NaFePO4 (space group Pnma) was studied in r2SCAN+U, where its ω_max equals 1145 1/cm, its highest zone-centre LO frequency equals 1145 1/cm, its arithmetic mean of the phonon frequencies equals 438 1/cm, its Debye temperature θD from the average phonon frequency equals 839 K, its maximum phonon gap equals 299 1/cm and its zero-point energy equals 81.4 meV/atom.

Al3 Ga2 N3 P2 (space group R3m) (under an applied pressure of 7.5 GPa) was studied in DFT (PBEsol), where its minimum optical phonon frequency ω_min at the Γ point (imaginary modes negative) equals 55.00 1/cm.

Within r2SCAN shifted to the HSE06 gap, Ba1 Cr1 H6 Rb1 (space group F4̄3m) is found to have an absorption threshold for vertical transitions at α = 10 μm⁻¹ of 5.60 eV, a 589 nm absorption coefficient due to k-conserving transitions of 0.00 per μm and an ideal solar conversion efficiency of a 0.5 micron thick PV cell without phonon-assisted absorption of 0.0 %.

Zr2MnPd9 (space group P4/mmm) was studied in r2SCAN meta-GGA, where its net magnetization equals 0.37 μB per atom.

Cu2MgO4 (space group Fd-3m) was studied in r2SCAN meta-GGA, where its μ_Cu equals 1.04 μB and its μ_O equals 0.45 μB.

ScPdF6 (space group P-1) was studied in PET-OMat-S (machine-learned potential), where its minimum optical phonon frequency ω_min at the Γ point (imaginary modes negative) equals 93.91 1/cm.

Within r2SCAN meta-GGA, Cs1 Li1 O3 Th1 (space group Cmcm) is found to have a ⟨V_Bader⟩(Cs) of 35.3 Å³, a ⟨V_Bader⟩(Li) of 3.0 Å³, a ⟨V_Bader⟩(Th) of 19.1 Å³ and a ⟨V_Bader⟩(O) of 18.1 Å³.

Within BEEF-vdW, N (nitrogen) (space group P6₃/mmc) is found to have a minimum optical phonon frequency ω_min at the Γ point (imaginary modes negative) of -49.89 1/cm.

The (010) surface plane of Sb1 Sc5 Se5 (space group C2/m) (top layer Sb1 Sc5 Se5, then Sb1 Sc5 Se5) was studied in r2SCAN meta-GGA, where its tensile surface stress τ averaged over in-plane directions equals 1.2 N/m.

Within HSE06 hybrid DFT, lanthanum incorporated on the hafnium site in glassy HfO₂ (remark: this method failed its lab check; a learned potential made the glass; the carrier often lies away from the defect) is found to have a standard deviation of the (0/-1) charge transition level above the VBM across sites of 0.11 eV.

Hg5SSeTe3 (space group R3m) (+1.6% biaxial strain in the (0001) plane) was studied in r2SCANh, where its calculated E_gap equals 0.00 eV.

FeGaF6 (space group R-3) was studied in r2SCAN+U, where its Curie–Weiss temperature equals -26 K.

h-BN (space group P63/mmc) was studied in HSE06+BSE, where its binding energy E_bind of the lowest momentum-direct exciton equals 0.803 eV, its energy of the lowest optically active exciton equals 5.207 eV and its n(589 nm) with excitonic effects equals 2.179. Experimentally, BN (P63/mmc) has an exciton binding energy of 130 meV (hexagonal) and a refractive index of 1.8 (hexagonal (graphite-like), 300 K, infrared).

Within r2SCAN+rVV10, AgH2Cl4 (space group P-1) is found to have a hole effective mass mh* at 23° from [100] of 3.2 mₑ and a m*h (3° off [11̄1]) of 4.9 mₑ.

Ba1 P2 Sn2 (space group R3̄m) was studied in r2SCAN+rVV10, where its principal EFG component Vzz at the P site equals -3.52 ×10²¹ V/m² and its asymmetry parameter of the electric field gradient at P equals 0.00.

Within r2SCAN+U, Mn15 O32 Si8 (space group P1) is found to have a density of 4.06 g/cm3 and an energy above the lowest-energy combination of other phases of 27 meV/atom.